Calculated properties

r2SCAN+rVV10 predicts that CdBeTe2 in Pna21 has a me* along b of 0.19 m0, an electron effective mass along the c axis of 0.78 m0 and a me* along a of 1.3 m0.